Calculated properties

With HSE06+BSE, we obtain for BaAlGaB2O7 (space group R3) a binding energy E$_b$ of the lowest-energy direct exciton of 1.353 eV, a first bright exciton energy E$_X$ of 4.805 eV and a BSE refractive index at 589 nm of 1.669.

Calculations on Ca$_3$Ru$_4$Ge$_4$ (space group #217) with r2SCAN yield an absorption cross section per unit volume of a small sphere in water from 400 to 700 nm of 19 μm²/μm³ and an absorption cross section per unit volume of a small sphere in water from 700 to 1350 nm of 7.1 μm²/μm³.

Calculations on FrNaCdS$_2$ (space group #119) with r2SCAN+rVV10 shifted to the HSE06 gap yield a long-wavelength limit of the optical refractive index n$_∞$ of 2.12, an ε$_{inf}$ of 4.48, a refractive index at 589 nm of 2.24, a Δn(λ → ∞) of 0.043, a birefringence at a wavelength of 589 nm of 0.043 and an absorption threshold for vertical transitions at α = 1 μm⁻¹ of 2.68 eV.

With r2SCAN+rVV10 with HSE06 band edges, we obtain for Ca on the Sb site (Ca$_{Sb}$) in Ca$_2$Sb$_2$S$_5$ (space group #14) (Wyckoff position 4e (0.38, 0.66, 0.95), at the chemical potential limit most favorable to the defect) (remark: further charges may be stable) an energy of formation for net charge +1 with the electron chemical potential at the VBM of 0.98 eV and an energy of formation for net charge -1 with the electron chemical potential at the VBM of 1.69 eV.